Simulation summary

r2SCAN+rVV10 gives Cu(001) on PbWO4(101) (scheelite structure) (remark: this method failed a lab check: a work of adhesion's change between two substrates) an interfacial cleavage energy of 0.720 J m⁻², a metal–substrate work of adhesion Wa (not exceeding 2σ_metal) of 0.722 J m⁻² and an equilibrium contact angle of 130 deg.
r2SCAN+U gives FeBiLaCaO6 (space group Pc) a saturation magnetization of 0.35 T and a spin polarization P at the Fermi energy of -18 %.
r2SCAN+U gives AlMoO9P2 (space group P4/ncc) a 11 component of the elastic stiffness tensor in Voigt notation of 104 GPa, a 12 component of the elastic stiffness tensor in Voigt notation of 11.5 GPa, a 13 component of the elastic stiffness tensor in Voigt notation of 4.8 GPa, a 33 component of the elastic stiffness tensor in Voigt notation of 59.0 GPa, a 44 component of the elastic stiffness tensor in Voigt notation of 18.1 GPa and a 66 component of the elastic stiffness tensor in Voigt notation of 88.3 GPa.
r2SCAN predicts that Ga5Au7Y (space group Imm2) has an ε2 at 0.5 eV excluding the intraband (Drude) term of 158, an ε2 at 0.75 eV excluding the intraband (Drude) term of 97, an ε2 at 1 eV excluding the intraband (Drude) term of 72, an ε2 at 1.25 eV excluding the intraband (Drude) term of 52, an ε2 at 1.5 eV excluding the intraband (Drude) term of 40 and an ε2 at 2 eV excluding the intraband (Drude) term of 21.
r2SCAN+rVV10 gives VNb2TaTe8 (space group R3m) a Ta 5d electron count per atom (filled states) of 4.1, an occupied Ta 5d band center relative to the Fermi level of -2.44 eV, a Nb 4d electron count per atom (filled states) of 4.2, an occupied Nb 4d band center relative to the Fermi level of -2.33 eV, a V 3d electron count per atom (filled states) of 3.9 and an occupied V 3d band center relative to the Fermi level of -1.74 eV.
LDA gives Ga3In5Te4Se4 (space group P3m1) (remark: doubtful: it includes the strain energy of another functional's geometry) an E_form of -0.35 eV atom⁻¹.
r2SCAN with HSE06 band edges gives a H_i center in GeSiS4 (space group I-4) (in the growth that favours it most) (remark: further charges may be stable) an energy of formation for net charge +1 with the electron chemical potential at the VBM of -0.50 eV and an energy of formation for net charge -1 with the electron chemical potential at the VBM of 4.31 eV.
r2SCAN gives Ga4PtPd (space group P4/mmm) a resistivity × MFP, worst axis of 9.01 ×10⁻¹⁶ Ω m².
SCAN predicts that Ga2CuRh4Mn (space group P4/mmm) has an average DOS within approximately ±0.2 eV of the Fermi level of 0.742 states/eV per atom, a DOS spin polarization near EF of 36.20 % and a highest spin magnetic moment among all atomic sites of 3.753 μB.
HSE06 + spin-orbit coupling predicts that CB electrons in MoY2SiO8 (space group I-4) has a peak relaxation-time-normalized power factor at room temperature of 9.4 ×10¹⁰ W/(m K² s), a peak relaxation-time-normalized power factor at 600 K of 14 ×10¹⁰ W/(m K² s) and a peak relaxation-time-normalized power factor at 900 K of 15 ×10¹⁰ W/(m K² s).
r2SCAN predicts that Zr(SO4)2 (space group Pnma) has a centre wavenumber of the strongest Raman band of 994 cm^-1, an integrated intensity of the strongest Raman line as a percentage of the total of 13, a Raman efficiency of the strongest peak of 110 ×10⁻⁹ per cm per sr, a Raman efficiency (total) of 830 ×10⁻⁹ per cm per sr and a directionally averaged high-frequency permittivity of 3.28.
r2SCAN+rVV10 predicts that CoFeCa2B2 (space group P-4m2) has an average volume per atom of 17.4 A^3/atom.
HSE06 predicts that SnSbTe (space group P3m1) (remark: without spin-orbit coupling) has a calculated bandgap energy of 0.13 eV.
r2SCAN predicts that YBiO4 (space group P21/c) has an average volume per atom of 13.4 A^3/atom.
r2SCAN predicts that Cu6HfSc5 (space group Cmmm) has a L* (CIELAB colour) of 69, an a* (CIELAB colour) of 4, a color parameter b* of 10 and a C* value in CIELAB color space of 11.
r2SCAN gives GaRuY2 (space group P4/mmm) a D(EF) of 0.43 per eV per atom.